DFT results

Formula & Space group & Theory & Computed smallest vertical gap minus fundamental gap at the TASK level [eV] \\
\hline
BeSiSb2 & I-42d & TASK & 0.47 \\